{"compound": "MnGaAl", "space_group": "P42/mmc, tetragonal", "method": "SevenNet-l3i5 (machine-learned potential)", "Hill-averaged shear modulus GH [GPa]": 53.37, "Hill-averaged Young's modulus [GPa]": 136.3, "elastic constant C11 [GPa]": 208.9, "elastic constant C12 [GPa]": 24.12, "elastic constant C13 [GPa]": 62.15, "elastic constant C33 [GPa]": 202.4}
{"compound": "Ge2Sb2S5", "space_group": "P-3m1, trigonal", "system": "mobile electrons", "method": "r²SCAN + SOC", "remark": "The undoped crystal's own electrons and holes change the coefficient by 10 μV/K or more up to 10²⁰ per cm³ at 300 K, up to 10²⁰ at 600 K and up to 10²¹ at 900 K, and the second set's often at heavier doping and lower temperature too. Those values hang on the overlap, and on giving electrons and holes the same relaxation time. r2SCAN can close a real gap. HSE06 gives these bands a gap of 0.07 eV", "thermopower S with 1e+18 carriers/cm³ at 900 K [uV/K]": -53, "thermopower S with 1e+19 carriers/cm³ at 900 K [uV/K]": -54, "thermopower S with 1e+20 carriers/cm³ at 900 K [uV/K]": -65, "thermopower S with 1e+21 carriers/cm³ at 900 K [uV/K]": -78}
{"compound": "CaCu2S2", "space_group": "Pnma, orthorhombic", "method": "DFT (r2SCAN)", "me*[010] [m_e]": 0.22, "electron effective mass me* along the a direction [m_e]": 0.48, "electron effective mass me* along the c direction [m_e]": 0.52}
{"compound": "Cu2ZnGaS4", "space_group": "I-42m, tetragonal", "method": "DFT (r2SCAN)", "mean Bader basin volume V_Bader of Cu [Å^3]": 13.3, "mean Bader basin volume V_Bader of Zn [Å^3]": 12.9, "mean Bader basin volume V_Bader of Ga [Å^3]": 12.5, "mean Bader basin volume V_Bader of S [Å^3]": 24.0}
{"compound": "Ti3Zn2Ga", "space_group": "P4/mmm, tetragonal", "method": "PET-OMat-S (machine-learned potential)", "heat of formation [eV/atom]": -0.3}
{"compound": "Sr2Pd6ZnSi", "space_group": "C2/m", "method": "DFT (r2SCAN)", "⟨ε2^inter⟩ (800–2500 nm)": 22}
{"compound": "PrMoO4Br", "space_group": "P-1", "method": "DFT (r2SCAN)", "electron DOS effective mass [m_e]": 1.4, "Nc at 300 K [cm^-3]": 4.2e+19, "energy separation to the next conduction band [eV]": 0.28, "hole effective mass [m_e]": 1.9, "density-of-states mass md* for holes [m_e]": 6.0, "hole effective density of states (Nv) at 300 K [cm^-3]": 3.7e+20}
{"compound": "Mg4V2O9", "space_group": "P-3c1, trigonal", "system": "mobile electrons", "method": "HSE06 + SOC", "remark": "The electrons are so heavy that they may hop rather than move in bands, which the calculation assumes", "thermopower S with 1e+18 carriers/cm³ at 300 K [uV/K]": -766, "thermopower S with 1e+19 carriers/cm³ at 300 K [uV/K]": -568, "thermopower S with 1e+20 carriers/cm³ at 300 K [uV/K]": -370, "thermopower S with 1e+21 carriers/cm³ at 300 K [uV/K]": -176}